Crystal	Symmetry	System	Functional	Remark	Result
CaAg$_2$(CO$_3$)$_2$	R$\bar{3}$	(01$\bar{1}$8)-oriented surface, terminated by O over AgO, from the bulk band edges	HSE06	-	surface ionization potential 6.70 eV
calcium tin telluride (Ca$_3$SnTe$_4$)	R$\bar{3}$m	(01$\bar{1}$8)-oriented surface	r2SCAN+rVV10	-	surface ionization potential 4.48 eV
CoSn(BO$_3$)$_2$	R$\bar{3}$	(0001)-oriented surface, terminated by half a layer of Co over BO$_3$, from the bulk band edges	HSE06	-	surface ionization potential 6.30 eV
Ba2CuGe2O7	P-421m	(110) surface, ending in GeO over 2 O, from the bulk band edges	r²SCAN	-	surface ionization potential 6.09 eV
strontium calcium oxide (Sr$_3$CaO$_4$)	Cmmm	(201)-oriented surface, terminated by Sr$_3$CaO$_4$ over Sr$_3$CaO$_4$, from the bulk band edges	HSE06	-	surface ionization potential 4.63 eV
silver copper indium sulfide (AgCuIn$_2$S$_4$)	I$\bar{4}$2m	(103)-oriented surface, terminated by half a layer of Ag over S, from the bulk band edges	HSE06	-	surface ionization potential 5.91 eV
magnesium nickel oxide (Mg$_5$Ni$_3$O$_8$)	R$\bar{3}$m	(01$\bar{1}$2)-oriented surface, terminated by Mg$_2$Ni$_2$O$_4$ over Mg$_3$NiO$_4$, from the bulk band edges	HSE06	-	surface ionization potential 5.76 eV
bismuth niobium oxide (Bi$_5$Nb$_2$O$_{12}$)	C2/m	(10$\bar{1}$)-oriented surface, terminated by O over O and Bi, from the bulk band edges	r²SCAN	-	surface ionization potential 3.47 eV
W2S3Te	-	sheet	WC	doubtful	ionization potential 5.86 eV
thallium gallium iodide (TlGaI$_4$)	P2$_1$/c	(010)-oriented surface, terminated by I (out of GaI) over I, I, Ga (out of GaI), I, Tl, Tl, I, GaI, I, I, I, I, GaI and I, from the bulk band edges	r2SCAN+rVV10	-	surface ionization potential 6.53 eV
Ba3Hf2TiO9	P-3m1	(10-10) surface, ending in half a plane of O over BaHfO, 2 O and BaHfO, from the bulk band edges	HSE06	-	surface ionization potential 7.18 eV
ilmenite-type SnTiO$_3$	R$\bar{3}$	free-standing 2D crystal, 2 monolayers	rVV10+U	-	surface ionization potential 4.82 eV
barium copper tungsten oxide (Ba$_2$CuWO$_6$)	I4/mmm	(001)-oriented surface, terminated by half a layer of Ba over O, from the bulk band edges	r²SCAN	-	surface ionization potential 3.24 eV
MnPbTeO$_6$	P312	(11$\bar{2}$0)-oriented surface, d$_{slab}$ = 10.2 Å	HSE06	not the ground state	surface ionization potential 7.52 eV
rubidium nickel tribromide (RbNiBr$_3$)	P6$_3$/mmc	(11$\bar{2}$0)-oriented surface, terminated by Br over RbNiBr, from the bulk band edges	r2SCAN+U+rVV10	-	surface ionization potential 6.78 eV
pyrophanite (manganese metatitanate)	R$\bar{3}$	(0001)-oriented surface	r2SCAN+U	-	surface ionization potential 4.62 eV
manganese zirconium tungsten oxide (Mn$_2$ZrWO$_8$)	Cmmm	(010)-oriented surface, d$_{slab}$ = 3.5 Å	PBEsol+SOC	not the ground state	surface ionization potential 7.04 eV
LiGdMo2O8	P2/c	(100) surface	r2SCAN+U	-	surface ionization potential 7.51 eV
6H-perovskite Ba$_3$LaRu$_2$O$_9$	-	(0001)-oriented surface, terminated by half a layer of La over 3 O, from the bulk band edges	r²SCAN	-	surface ionization potential 2.00 eV
tetragonal zinc diphosphide	-	(101)-oriented surface, terminated by ZnP over P, from the bulk band edges	HSE06	-	surface ionization potential 5.74 eV
Cu$_2$ZnSiTeSe$_3$	Cm	(110)-oriented surface, terminated by half a layer of Zn over Te, from the bulk band edges	HSE06	-	surface ionization potential 4.88 eV
barium strontium calcium telluride (BaSrCa$_2$Te$_4$)	P2/m	(10$\bar{1}$)-oriented surface, terminated by BaCaTe$_2$ over Te, from the bulk band edges	HSE06	-	surface ionization potential 4.62 eV
ditantalum pentoxide (Ta$_2$O$_5$)	C2/m	(311)-oriented surface, terminated by half a layer of O over Ta, half a layer of O and O, from the bulk band edges	HSE06	-	surface ionization potential 9.95 eV
CaFe$_2$Ti$_2$(PO$_4$)$_6$	R3	(01$\bar{1}$2)-oriented surface, terminated by 2 O (out of CaO$_3$) over O, from the bulk band edges	r²SCAN	-	surface ionization potential 8.33 eV